## orthorhombic AuLa2 (space group Cmc2_1)
r2SCAN meta-GGA results
energy above hull: 28 meV/atom
cohesive energy: 4.36 eV/atom
states at Fermi level: 0.92 per eV per atom
unenhanced Sommerfeld coefficient: 6.54 mJ/(mol K²)
density: 8.16 g/cm³
formation energy with spin-orbit coupling: -0.625 eV/atom

## orthorhombic Rh3Fe2V (space group Cmmm)
r2SCAN meta-GGA results
energy above hull: 50 meV/atom
cohesive energy: 5.32 eV/atom
states at Fermi level: 0.69 per eV per atom
unenhanced Sommerfeld coefficient: 9.72 mJ/(mol K²)
density: 9.74 g/cm³

## monoclinic RuY6Se5 (space group C2/m)
r2SCAN meta-GGA results
energy above hull: 0.0 meV/atom
cohesive energy: 5.41 eV/atom
states at Fermi level: 0.45 per eV per atom
unenhanced Sommerfeld coefficient: 12.7 mJ/(mol K²)
density: 5.75 g/cm³

## LaRuZn (space group P-62m)
r2SCAN meta-GGA results
energy above hull: 92 meV/atom
cohesive energy: 4.15 eV/atom
states at Fermi level: 0.62 per eV per atom
unenhanced Sommerfeld coefficient: 4.41 mJ/(mol K²)
density: 8.45 g/cm³

## tetragonal V4N5 (space group I4/m)
PBEsol+DMFT results
electronic heat capacity coefficient γ: 12.123 mJ/(mol K²)

## triclinic ordered BaSe1.5S0.5 (space group P1)
r2SCAN+rVV10 results
vibrational entropy (50 K): 23.1 J/(mol K)
vibrational entropy (100 K): 56.4 J/(mol K)
vibrational entropy (200 K): 101.1 J/(mol K)
vibrational entropy (298 K): 129.3 J/(mol K)
vibrational entropy (600 K): 180.6 J/(mol K)
vibrational entropy (1000 K): 218.4 J/(mol K)

## monoclinic Gd4Te7 (space group P2)
r2SCAN+rVV10, harmonic results
ratio of the lowest phonon gap's upper edge to its lower (1 if there is no gap) by r2SCAN: 1
zero-point energy by r2SCAN: 18.6 meV per atom
vibrational entropy at 298 K by r2SCAN: 496 J/(mol K)

## monoclinic TiRhInO5 (space group P2_1/c)
PET-MAD, harmonic, on a structure that the potential relaxed and DFT didn't results
ratio of the lowest phonon gap's upper edge to its lower (1 if there is no gap) by a learned potential: 1.03
zero-point energy by a learned potential: 68.1 meV per atom
vibrational entropy at 298 K by a learned potential: 149.6 J/(mol K)

## hexagonal Co3Ti2Ge (space group P6_3/mmc)
r2SCAN meta-GGA results
energy above hull: 123 meV/atom
cohesive energy: 4.92 eV/atom
states at Fermi level: 0.90 per eV per atom
unenhanced Sommerfeld coefficient: 12.78 mJ/(mol K²)
density: 7.64 g/cm³

## monoclinic GeOSe (space group P2_1/c)
r2SCAN+rVV10 results
vibrational entropy (50 K): 14.4 J/(mol K)
vibrational entropy (100 K): 33.6 J/(mol K)
vibrational entropy (200 K): 65.1 J/(mol K)
vibrational entropy (298 K): 88.2 J/(mol K)
vibrational entropy (600 K): 135.0 J/(mol K)
vibrational entropy (1000 K): 171.6 J/(mol K)

## orthorhombic Co6Mn5Cr (space group Immm)
r2SCAN meta-GGA results
energy above hull: 78 meV/atom
cohesive energy: 4.08 eV/atom
states at Fermi level: 0.49 per eV per atom
unenhanced Sommerfeld coefficient: 13.9 mJ/(mol K²)
density: 8.00 g/cm³

## trigonal VHfBr6 (space group P-31m)
r2SCAN+U+rVV10 results
isochoric heat capacity (50 K): 88.8 J/(mol K)
isochoric heat capacity (100 K): 148.0 J/(mol K)
isochoric heat capacity (200 K): 183.2 J/(mol K)
isochoric heat capacity (298 K): 192.0 J/(mol K)
isochoric heat capacity (600 K): 197.6 J/(mol K)
isochoric heat capacity (1000 K): 199.2 J/(mol K)

## monoclinic InPt2Mg2 (space group C2/c)
r2SCAN meta-GGA results
energy above hull: 86 meV/atom
cohesive energy: 4.13 eV/atom
states at Fermi level: 0.26 per eV per atom
unenhanced Sommerfeld coefficient: 3.00 mJ/(mol K²)
density: 9.92 g/cm³
formation energy with spin-orbit coupling: -0.667 eV/atom

## orthorhombic CrTaP (space group Pnma)
r2SCAN meta-GGA results
isochoric heat capacity (50 K): 11.4 J/(mol K)
isochoric heat capacity (100 K): 32.1 J/(mol K)
isochoric heat capacity (200 K): 55.8 J/(mol K)
isochoric heat capacity (298 K): 64.8 J/(mol K)
isochoric heat capacity (600 K): 72.0 J/(mol K)
isochoric heat capacity (1000 K): 73.8 J/(mol K)

## monoclinic ordered NiGe0.25Si0.75 (space group P2_1/m)
r2SCAN meta-GGA results
vibrational entropy (50 K): 2.2 J/(mol K)
vibrational entropy (100 K): 11.4 J/(mol K)
vibrational entropy (200 K): 32.6 J/(mol K)
vibrational entropy (298 K): 49.2 J/(mol K)
vibrational entropy (600 K): 81.8 J/(mol K)
vibrational entropy (1000 K): 106.8 J/(mol K)

## orthorhombic FeY4Ge8 (space group Pmm2)
r2SCAN meta-GGA results
energy above hull: 38 meV/atom
cohesive energy: 4.62 eV/atom
states at Fermi level: 0.38 per eV per atom
unenhanced Sommerfeld coefficient: 11.7 mJ/(mol K²)
density: 6.18 g/cm³